Simulation summary

When WTiV2O8 [Pm] is calculated with LDA (remark: another spin order may be lower), the total magnetic moment is 3.08 μB per formula unit.
We ran SCAN+rVV10 on MnCo2Sn [P4/mmm] and found that its total magnetic moment is 5.27 μB per formula unit.
When KNO3 (nitrate of potash) [Pmmn] is calculated with GGA-PBE, the total magnetic moment is 0.00 μB per formula unit.
When LaAuS [C2/m] is calculated with r2SCAN+rVV10 (remark: the magnetic order is undecided), the total magnetic moment is 0.1 μB per formula unit.
When BrCl2 [Cmce] is calculated with r2SCAN+rVV10, the total magnetic moment is 0.00 μB per formula unit.
We ran r2SCAN+rVV10 on Ni2MnS2 [P-3m1] and found that its total magnetic moment is 3.12 μB per formula unit.
We ran rev-vdW-DF2 on MoVTe4 [P-6m2] and found that its total magnetic moment is 0.87 μB per formula unit.
When Rb2CrO3 [Pbcn] is calculated with r2SCAN+U (remark: the magnetic order is undecided), the total magnetic moment is 2.00 μB per formula unit.
We ran r²SCAN on CaRh2IrC [P4/mmm] and found that its total magnetic moment is 0.2 μB per formula unit.
When CoVO3 [Cmcm] is calculated with MVS, the total magnetic moment is 4.00 μB per formula unit.
We ran vdW-DF3-opt2 on CaGa2S4 (calcium gallium sulfide) [I-4] and found that its total magnetic moment is 0.00 μB per formula unit.
We ran r²SCAN on La2YCuO5 [C2/m] and found that its total magnetic moment is 0.00 μB per formula unit.
We ran r2SCAN+rVV10 on Sc2ClF5 [Pm] and found that its total magnetic moment is 0.00 μB per formula unit.
We ran r2SCAN+SOC on GdInS2 [R-3m] (remark: another spin order may be lower) and found that its total magnetic moment is 6.98 μB per formula unit.
We ran r2SCAN+rVV10 on Rb2PtBr5 [P4/mmm] and found that its total magnetic moment is 0.00 μB per formula unit.
We ran GGA-PBE on Mn2SiGe [P2_1] and found that its total magnetic moment is 2.02 μB per formula unit.
We ran AM05 on AlMo2Mn [F-43m] (remark: not the ground state) and found that its total magnetic moment is 1.87 μB per formula unit.
We ran r²SCAN on EuSi(PO4)2 [R-3] (remark: the magnetic order is undecided) and found that its total magnetic moment is 7.00 μB per formula unit.
When Cs2CuMnI3Cl3 [Fmm2] is calculated with GGA-PBEsol (remark: another spin order may be lower), the total magnetic moment is 4.0 μB per formula unit.
When WO3 (tungstic oxide) [P6mm] is calculated with r2SCAN+U, the total magnetic moment is 0.00 μB per formula unit.
When RbSmGaH7 [P21] is calculated with r²SCAN (remark: 4f moments left out), the total magnetic moment is 0.00 μB per formula unit.
When Li5Zn2Si2 [P-3m1] is calculated with r2SCAN+rVV10, the total magnetic moment is 0.00 μB per formula unit.
We ran GGA-PBE on RhCo [Fd-3m] (remark: another spin order may be lower) and found that its total magnetic moment is 2.23 μB per formula unit.
When Cs5NiPt3 [P-62m] is calculated with r²SCAN (remark: the magnetic order is undecided), the total magnetic moment is 0.00 μB per formula unit.
We ran r2SCAN+rVV10 on GaSn2Bi [I-42d] and found that its total magnetic moment is 0.00 μB per formula unit.
We ran rev-vdW-DF2 on α-bismuth triselenide and found that its total magnetic moment is 0.00 μB per formula unit.
We ran r²SCAN on Al2Se3 (dialuminum triselenide) [R-3c] and found that its total magnetic moment is 0.00 μB per formula unit.
When LiMnPd3O5 [F222] is calculated with r2SCAN+U (remark: the magnetic order is undecided), the total magnetic moment is 0.00 μB per formula unit.
When Cs3NO4 [Pmmn] is calculated with GGA-PBE, the total magnetic moment is 0.00 μB per formula unit.
We ran r²SCAN on AgCuF3 [I4/mcm] and found that its total magnetic moment is 0.00 μB per formula unit.
We ran PBE0 on KEuSiS4 [P2_1] and found that its total magnetic moment is 6.00 μB per formula unit.
When YMoSbO7 [P2/c] is calculated with r2SCAN+rVV10, the total magnetic moment is 0.00 μB per formula unit.